| formula | symmetry | functional | result |
|---|---|---|---|
| rhombohedral lithium technetium iodide (Li2TcI6) | R-3 | r²SCAN+rVV10 | n-type DOS effective mass 4.6 m₀; conduction band effective density of states Nc at 300 K 2.4e+20 cm⁻³; energy separation to the next conduction band of the same spin 0.02 eV; hole effective mass mh* 1.3 m₀; hole DOS mass mdh 1.7 m₀; effective density of states for holes at T = 300 K 5.7e+19 cm⁻³ |
| orthorhombic calcium gallium sulfide (CaGa4S7) | Pmn2_1 | DFT (r2SCAN) | n-type DOS effective mass 0.53 m₀; conduction band effective density of states Nc at 300 K 9.6e+18 cm⁻³; energy separation to the next conduction band 0.18 eV; hole effective mass mh* 1.8 m₀; hole DOS mass mdh 4.8 m₀; effective density of states for holes at T = 300 K 2.7e+20 cm⁻³ |
| Rb2NaNbSe4 | Fddd | r²SCAN+rVV10 | n-type DOS effective mass 1.7 m₀; conduction band effective density of states Nc at 300 K 5.5e+19 cm⁻³; energy separation to the next conduction band 0.10 eV; hole effective mass mh* 2.9 m₀; hole DOS mass mdh 5.0 m₀; effective density of states for holes at T = 300 K 2.8e+20 cm⁻³ |
| BeTe | R-3m | r²SCAN+rVV10 | n-type DOS effective mass 2.4 m₀; conduction band effective density of states Nc at 300 K 9.6e+19 cm⁻³; energy separation to the next conduction band 0.51 eV; hole effective mass mh* 0.63 m₀; hole DOS mass mdh 1.5 m₀; effective density of states for holes at T = 300 K 4.4e+19 cm⁻³ |
| AgAl2O2(AsO4) | C2/c | DFT (r2SCAN) | n-type DOS effective mass 0.44 m₀; conduction band effective density of states Nc at 300 K 7.3e+18 cm⁻³; energy separation to the next conduction band 2.27 eV; hole effective mass mh* 15 m₀; hole DOS mass mdh 18 m₀; effective density of states for holes at T = 300 K 2e+21 cm⁻³ |
| tetragonal magnesium manganese niobium oxide (Mg30MnNbO32) | P4/mmm | r²SCAN+U | n-type DOS effective mass 0.31 m₀; conduction band effective density of states Nc at 300 K 4.2e+18 cm⁻³; energy separation to the next conduction band of the same spin 1.01 eV; energy separation to the opposite-spin conduction band minimum 0.02 eV; hole DOS mass mdh 19 m₀; effective density of states for holes at T = 300 K 2.1e+21 cm⁻³ |
| monoclinic Ce1 P2 S7 Tl1 | P2_1/c | r²SCAN+rVV10 | n-type DOS effective mass 17 m₀; conduction band effective density of states Nc at 300 K 1.7e+21 cm⁻³; energy separation to the next conduction band of the same spin 0.00 eV; energy separation to the opposite-spin conduction band minimum 0.46 eV; hole DOS mass mdh 19 m₀; effective density of states for holes at T = 300 K 2e+21 cm⁻³ |
| rhombohedral calcium actinium uranium sulfide (Ca2AcUS6) | R3 | r²SCAN+rVV10 | n-type DOS effective mass 17 m₀; conduction band effective density of states Nc at 300 K 1.7e+21 cm⁻³; energy separation to the next conduction band of the same spin 0.02 eV; hole DOS mass mdh 25 m₀; effective density of states for holes at T = 300 K 3.1e+21 cm⁻³; splitting between the top valence band and the next same-spin band 0.50 eV |
| rhombohedral cesium rubidium manganese chloride (CsRb2Mn3Cl9) | R-3m | r²SCAN+U+rVV10 | n-type DOS effective mass 4.3 m₀; conduction band effective density of states Nc at 300 K 2.3e+20 cm⁻³; energy separation to the next conduction band of the same spin 0.03 eV; hole effective mass mh* 7.4 m₀; hole DOS mass mdh 12 m₀; effective density of states for holes at T = 300 K 1e+21 cm⁻³ |
| orthorhombic rubidium europium manganese oxide (RbEuMnO3) | Cmcm | r²SCAN+U | n-type DOS effective mass 12 m₀; conduction band effective density of states Nc at 300 K 1e+21 cm⁻³; energy separation to the next conduction band of the same spin 0.00 eV; hole effective mass mh* 7.2 m₀; hole DOS mass mdh 7.8 m₀; effective density of states for holes at T = 300 K 5.5e+20 cm⁻³ |
| triclinic bismuth chromium oxide (Bi14CrO24) | P1 | DFT (r2SCAN) | n-type DOS effective mass 17 m₀; conduction band effective density of states Nc at 300 K 1.8e+21 cm⁻³; energy separation to the next conduction band 0.01 eV; hole effective mass mh* 6.5 m₀; hole DOS mass mdh 8.3 m₀; effective density of states for holes at T = 300 K 6e+20 cm⁻³ |
| triclinic Ag1 La1 O8 S2 | P-1 | DFT (r2SCAN) | n-type DOS effective mass 48 m₀; conduction band effective density of states Nc at 300 K 8.4e+21 cm⁻³; energy separation to the next conduction band 0.00 eV; hole effective mass mh* 19 m₀; hole DOS mass mdh 16 m₀; effective density of states for holes at T = 300 K 1.6e+21 cm⁻³ |
| BaBiPuO6 | P-31c | DFT (r2SCAN) | n-type DOS effective mass 17 m₀; conduction band effective density of states Nc at 300 K 1.8e+21 cm⁻³; energy separation to the next conduction band of the same spin 0.00 eV; hole effective mass mh* 3.6 m₀; hole DOS mass mdh 5.8 m₀; effective density of states for holes at T = 300 K 3.5e+20 cm⁻³ |
| monoclinic Ho1 I1 Na2 O6 | P2_1/c | DFT (r2SCAN) | n-type DOS effective mass 0.93 m₀; conduction band effective density of states Nc at 300 K 2.2e+19 cm⁻³; energy separation to the next conduction band 0.00 eV |
| monoclinic C6H8CdN6O6 | P2_1/c | r²SCAN+rVV10 | n-type DOS effective mass 14 m₀; conduction band effective density of states Nc at 300 K 1.4e+21 cm⁻³; energy separation to the next conduction band 0.00 eV; hole effective mass mh* 3.3 m₀; hole DOS mass mdh 7.5 m₀; effective density of states for holes at T = 300 K 5.1e+20 cm⁻³ |
| trigonal cesium manganese tin bromide (Cs3Mn2SnBr9) | P-3m1 | r²SCAN+U+rVV10 | n-type DOS effective mass 0.37 m₀; conduction band effective density of states Nc at 300 K 5.7e+18 cm⁻³; energy separation to the next conduction band of the same spin 0.70 eV; hole effective mass mh* 1.2 m₀; hole DOS mass mdh 2.1 m₀; effective density of states for holes at T = 300 K 7.4e+19 cm⁻³ |
| rhombohedral Br1 Cl4 Tl5 | R-3m | r²SCAN+rVV10 | n-type DOS effective mass 0.70 m₀; conduction band effective density of states Nc at 300 K 1.5e+19 cm⁻³; energy separation to the next conduction band 0.57 eV; hole effective mass mh* 0.48 m₀; hole DOS mass mdh 0.80 m₀; effective density of states for holes at T = 300 K 1.8e+19 cm⁻³ |
| monoclinic erbium sulfide (ErS2) | P2_1/c | DFT (r2SCAN) | n-type DOS effective mass 0.39 m₀; conduction band effective density of states Nc at 300 K 6e+18 cm⁻³; energy separation to the next conduction band 1.17 eV; hole effective mass mh* 0.31 m₀; hole DOS mass mdh 2.1 m₀; effective density of states for holes at T = 300 K 7.8e+19 cm⁻³ |
| rhombohedral cesium sodium aluminum fluoride (Cs2NaAl3F12) | R-3m | DFT (r2SCAN) | n-type DOS effective mass 0.50 m₀; conduction band effective density of states Nc at 300 K 8.8e+18 cm⁻³; energy separation to the next conduction band 1.70 eV; hole effective mass mh* 16 m₀; hole DOS mass mdh 25 m₀; effective density of states for holes at T = 300 K 3.2e+21 cm⁻³ |
| orthorhombic manganese uranium oxide (MnUO4) | Imma | r²SCAN+U | n-type DOS effective mass 7.3 m₀; conduction band effective density of states Nc at 300 K 5e+20 cm⁻³; energy separation to the next conduction band of the same spin 0.00 eV; energy separation to the opposite-spin conduction band minimum 0.11 eV; hole effective mass mh* 1.4 m₀; hole DOS mass mdh 1.8 m₀ |
| monoclinic lanthanum rhenium oxide (La3Re2O10) | C2/m | DFT (r2SCAN) | n-type DOS effective mass 3.9 m₀; conduction band effective density of states Nc at 300 K 2e+20 cm⁻³; energy separation to the next conduction band of the same spin 0.18 eV; hole effective mass mh* 12 m₀; hole DOS mass mdh 9.6 m₀; effective density of states for holes at T = 300 K 7.5e+20 cm⁻³ |
| trigonal Ca3 S1 Te2 | P-3m1 | r²SCAN+rVV10 | n-type DOS effective mass 1.0 m₀; conduction band effective density of states Nc at 300 K 2.5e+19 cm⁻³; energy separation to the next conduction band 1.43 eV; hole effective mass mh* 0.60 m₀; hole DOS mass mdh 0.97 m₀; effective density of states for holes at T = 300 K 2.4e+19 cm⁻³ |
| CaCr2HfO6 | R3 | r²SCAN+U | n-type DOS effective mass 9.0 m₀; conduction band effective density of states Nc at 300 K 6.8e+20 cm⁻³; energy separation to the next conduction band of the same spin 0.00 eV; hole effective mass mh* 16 m₀; hole DOS mass mdh 20 m₀; effective density of states for holes at T = 300 K 2.2e+21 cm⁻³ |
| monoclinic C8H7ClO3 | P2_1 | r²SCAN+rVV10 | n-type DOS effective mass 11 m₀; conduction band effective density of states Nc at 300 K 9.1e+20 cm⁻³; energy separation to the next conduction band 0.00 eV; hole effective mass mh* 8.5 m₀; hole DOS mass mdh 8.8 m₀; effective density of states for holes at T = 300 K 6.6e+20 cm⁻³ |